hexagonal Nb3VN4 (P-6m2, no. 187) was studied in PBEsol, where its density of states within about 0.4 eV of the Fermi energy equals 0.289 states/eV per atom.
Within r2SCAN, trigonal NaPbSnH (P3m1, no. 156) is found to have a net magnetic moment μ of 0.00 Bohr magnetons per atom.
Within LDA, V_Br^{0} in rhombohedral cesium germanium tribromide (R3m, no. 160) (pure-element reservoirs, 35-atom supercell) (remark: doubtful: it includes the strain energy of another functional's geometry) is found to have a defect formation energy of 3.12 eV.
Within PBE, rhombohedral HfZrC2 (R-3m, no. 166) is found to have a density of states within about 0.2 eV of the Fermi energy of 0.147 states/eV per atom.
Within HSEsol, LiBaSb (Amm2) is found to have a formation energy from the elements of -1.08 eV atom⁻¹.
orthorhombic HgZn2F6 (Pmn2_1, no. 31) was studied in r2SCAN, where its ρ equals 6.35 g/cc, its E_hull (compound itself excluded from the hull) equals 41 meV per atom and its cohesive energy Ec equals 3.19 eV atom⁻¹.
Within r2SCAN, of the electrons alone, at long wavelengths, monoclinic MgGa2I4 (C2/m, no. 12) is found to have a n_max − n_min of 0.310 and a n of 2.426.
orthorhombic SrMg2Hg (Cmcm, no. 63) was studied in r2SCAN, where its spectral width of the hyperbolic region equals 0.00 eV, its metric chroma (C*) equals 4, its lightness L* equals 85, its CIELAB a* equals -2, its b* equals -4 and its lowest principal plasma energy equals 3.43 eV.
rhombohedral Lu2Co11Ni6 (R-3m, no. 166) was studied in r2SCAN, where its ρ equals 9.64 g/cc, its E_hull (compound itself excluded from the hull) equals 24 meV per atom, its cohesive energy Ec equals 4.81 eV atom⁻¹ and its density of states at the Fermi energy equals 0.63 per eV per atom.
K2CdSnO4 (C2) was studied in r2SCAN, where its ρ equals 4.36 g/cc and its E_hull (compound itself excluded from the hull) equals 43 meV per atom.
SrCuAl2 (Cmcm) was studied in r2SCAN, where its ρ equals 3.93 g/cc, its cohesive energy Ec equals 3.55 eV atom⁻¹ and its density of states at the Fermi energy equals 0.40 per eV per atom.
Within PBEsol, TaWN (P3m1) is found to have a ρ(300 K) of 35.5 μΩ cm.